Crystal	Space group	System	Theory	Remark	Result
Hg₃ZnS₄	P-43m, cubic	-	r²SCAN+rVV10 and r²SCAN	-	centre of the most intense infrared absorption band 200 1/cm; IR intensity of the most intense mode 2478 km/mol; total infrared absorption intensity 3016 km/mol; maximum polar LO phonon wavenumber 294 1/cm
Ba₄N₂HI	R-3m, rhombohedral	-	optB88-vdW	-	lowest optical phonon frequency at Γ (imaginary shown as negative) 25.93 1/cm
Sc4SnSiS2	I-4m2	-	r2SCAN	-	C33 193.8 GPa; C44 32.78 GPa; νH 0.251; longitudinal sound speed in the polycrystalline material 6.128 km s⁻¹; vt (polycrystal) 3.536 km s⁻¹; Debye temperature from elastic wave velocities 426.9 K
Sc₄Se₃S₂	C2/m, monoclinic	-	PBEsol	-	ΔEf -1.8 eV per atom
Cu₂HgI₃Br	Cm, monoclinic	-	r²SCAN+rVV10	-	ΔEf -0.3 eV per atom
Li₂S(111) [Fm-3m] on a CdS(111)A [F-43m] substrate, lattice match 2	-	-	r²SCAN+rVV10 with HSE06 band edges	-	VBO (Li₂S − CdS) -0.835 eV; CBO (Li₂S − CdS) 1.38 eV
PbTiSiO₅	C2/c, monoclinic	-	r2SCAN	-	average QTAIM charge of Pb 1.49 e; average QTAIM charge of Ti 2.39 e; average QTAIM charge of Si 3.30 e; average QTAIM charge of O -1.44 e
FrAu₂CuSe₂	C2/m, monoclinic	+1% uniaxial strain along [010]	r2SCAN	-	mean atomic volume 32 Å³ per atom
Mo2Mn	I4/mmm	-	LDA	not the ground state	mean atomic volume 14 Å³ per atom
Al2SbAs	P-4m2	Mn on Al's site	r²SCAN+rVV10 with HSE06 band edges	-	(0/−1) CTL above the VBM 0.61 eV; (0/−1) CTL below the CBM 0.72 eV
Nb2Cr3Ru	P63/mmc	-	r2SCAN	-	net magnetization 0.0 μB/atom
Sr3YRhO6	R-3c	-	r2SCAN	-	valence-band separation Ev1 − Ev2 0.00 eV
Si(001)–RhSi interface, with C segregation	-	-	r2SCAN	-	interface energy per unit area 1.46 J/m²
BaSr₂Sb₂	P-3m1, trigonal	-	r²SCAN+rVV10	-	dNN(Sr–Sb) 3.28 Å; dNN(Ba–Sb) 3.69 Å
Ba₃Ir(CN)₃	P6₃/m, hexagonal	mobile holes (h⁺)	HSE06 with spin–orbit coupling	-	S at carrier concentration 1e+18 cm⁻³ and T = 300 K 687 μV/K; S at carrier concentration 1e+19 cm⁻³ and T = 300 K 489 μV/K; S at carrier concentration 1e+20 cm⁻³ and T = 300 K 290 μV/K; S at carrier concentration 1e+21 cm⁻³ and T = 300 K 93 μV/K
K₂NaCuF₆ elpasolite	-	-	r2SCAN	-	band gap pressure coefficient 7.6 meV/GPa; theoretical ∂Eg/∂(ln V) -0.40 eV; theoretical logarithmic volume derivative of the minimum direct bandgap -0.36 eV; volume scaling exponent of the magnetic moment 0.03; modulus of hydrostatic compression 52.3 GPa